First-principles data

LaScIn2 in Fm-3m by r²SCAN -> interband ε2 (0.5 eV) 20, interband ε2 (0.75 eV) 39, interband ε2 (1 eV) 39, interband ε2 (1.25 eV) 40, interband ε2 (1.5 eV) 30, interband ε2 (2 eV) 21
YHgSTe in R-3m by r²SCAN (remark: doubtful: it includes the strain energy of another functional's geometry) -> formation energy -1.23 eV per atom
BiMnVO5 in P-1 by HSE06 -> sizes of the largest moments within atomic spheres (Mn) 4.18 μB
Ca2ScFe3O8 in Cm by HSE06 -> largest spin moment on one atom 4.125 μB
Si0.58N0.42 glass (mass density 2.467 g cm⁻³) by r2SCAN+rVV10 (remark: a learned potential made the glass) -> mean Born charge (N) -2.92 e, mean Born charge (Si) 2.11 e
ZrSnSe2Te2 in P-3m1 by OFR2 -> density of states within about 0.4 eV of the Fermi level 0.255 states/eV per atom
barium tritelluride in Pmma by r2SCAN+rVV10 -> absorption of a small sphere in water (400 to 700 nm) 18 μm²/μm³, absorption of a small sphere in water (700 to 1350 nm) 5.9 μm²/μm³
α-dibismuth trimolybdenum dodecaoxide, Mo-on-Bi antisite (Mo_Bi), site 4e at 0.09 0.13 0.42, in the growth that favours it most by r2SCAN with HSE06 band edges (remark: further charges may be stable) -> formation energy with Fermi level at valence band top (charge +3) -3.74 eV, formation energy with Fermi level at valence band top (charge +2) -1.76 eV, formation energy with Fermi level at valence band top (charge +1) 0.49 eV, formation energy with Fermi level at valence band top (charge 0) 3.27 eV, formation energy with Fermi level at valence band top (charge -1) 6.03 eV, formation energy with Fermi level at valence band top (charge -2) 9.50 eV